revPBE predicts that Mo has a density of states within about 0.4 eV of the Fermi energy of 0.640 states/eV per atom. GGA-PBEsol predicts that the Y-Os compound YOs₂ in P6₃/mmc (fixed ZrOs₂ cell) has a density of states within about 0.4 eV of the Fermi energy of 0.890 states/eV per atom. GGA-PBE predicts that a nanosheet of Sn₂ZrHfS₄Se₄ has a density of states within about 0.4 eV of the Fermi energy of 0.141 states/eV per atom and a mixing energy relative to isostructural HfSnS₂Se₂ and ZrSnS₂Se₂ sheets of 0.029 meV/atom. GGA-PBE predicts that Cu3Au-type Cu₃Pt has a density of states within about 0.4 eV of the Fermi energy of 0.414 states/eV per atom. GGA-PBE predicts that neutral H at an interstitial site in fcc In (periodic cell with 27 atoms) has a density of states within about 0.4 eV of the Fermi energy of 0.457 states/eV per atom. RPBE predicts that Zr substituting for W (site 1 of 4) in W2MoN3 in P3m1 (25% Zr) has a density of states within about 0.4 eV of the Fermi energy of 0.661 states/eV per atom. GGA-PBE gives the niobium titanium silicide NbTiSi₄ in C2/m a density of states within about 0.4 eV of the Fermi energy of 0.387 states/eV per atom. LAK gives the Ni-Pd-Mn compound NiPdMn₂ in I4/mmm (remark: not the ground state) a density of states within about 0.4 eV of the Fermi energy of 0.283 states/eV per atom, a spin polarization near EF of -12.79 % and a highest spin moment of any atom of 3.930 μB. RPBE predicts that Nb3Mo in Fm-3m has a density of states within about 0.4 eV of the Fermi energy of 0.997 states/eV per atom. GGA-PBE predicts that a Zn dopant on a Si site in Ni₂GeSi in P2₁/m (1/8 substitution) has a density of states within about 0.4 eV of the Fermi energy of 0.287 states/eV per atom. rev-vdW-DF2 gives a S dopant on a Se site (site 4 of 6) in TaHfSe₃Te in Pm (1/12 substitution) a density of states within about 0.4 eV of the Fermi energy of 0.414 states/eV per atom. r2SCAN meta-GGA predicts that Nb6SnPb in Pm-3 (remark: doubtful) has a density of states within about 0.4 eV of the Fermi energy of 0.981 states/eV per atom. DFT-LDA gives WTaCN in P3m1 (m/n superlattice, m = 2, n = 2) a density of states within about 0.4 eV of the Fermi energy of 0.335 states/eV per atom. TPSS gives a neutral vacant Si site (next to 3 C) in Si₃C in R3̄m (periodic cell with 32 atoms) a density of states within about 0.4 eV of the Fermi energy of 0.206 states/eV per atom. GGA-PBEsol predicts that PdRh in P4/mmm has a density of states within about 0.4 eV of the Fermi energy of 1.667 states/eV per atom, a GH of 103.5 GPa, a Hill Young's modulus EH of 272.9 GPa, a highest phonon frequency at q = 0 for the cell used in the calculation of 238.8 1/cm, a ΔE_mix vs. Fm3̄m Pd and Fm3̄m Rh of 108.8 meV/atom and a Hill-averaged Poisson ratio of 0.318. PW91 gives the Ru-Pd compound RuPd in P4/mmm a density of states within about 0.4 eV of the Fermi energy of 1.393 states/eV per atom.